Calculations on monoclinic sodium plutonium bromide (Na3PuBr7) (space group Cm) with r2SCAN+rVV10 yield a magnetisation of 0.13 T. Calculations on rhombohedral cesium beryllium uranium fluoride (CsBe2UF8) (space group R32) with r2SCAN+U yield a magnetisation of 0.17 T. Calculations on CsRb2ZnF6 (space group P21/c) with r²SCAN yield a magnetisation of 0.060 T and a spin polarisation at Fermi level of -100 %. With r2SCAN+U, we obtain for monoclinic Sr7CaCo3Fe5O24 (space group Cm) a magnetisation of 0.75 T and a spin polarisation at Fermi level of 84 %. Calculations on orthorhombic scandium iron germanide (Sc2Fe3Ge4) (space group Fmmm) with r²SCAN yield a magnetisation of 0.54 T and a spin polarisation at Fermi level of 21 %. Calculations on V6MnFe (space group P4/mmm) with r²SCAN yield a magnetisation of 0.24 T and a spin polarisation at Fermi level of -53 %. With r2SCAN+rVV10, we obtain for Tl4UPu3S8 (space group R-3m) a magnetisation of 0.49 T. With r²SCAN, we obtain for orthorhombic Fe-Co compound Fe7Co (space group Pmmm) a magnetisation of 2.55 T and a spin polarisation at Fermi level of -59 %.